Calculated properties

CsTlI4 in P21/c / r2SCAN+rVV10 / shear modulus: 4 GPa / modulus of elasticity in tension: 11 GPa
MnOHCl in Pnma / r2SCAN+U+rVV10 / formation energy per atom: -1.6 eV per atom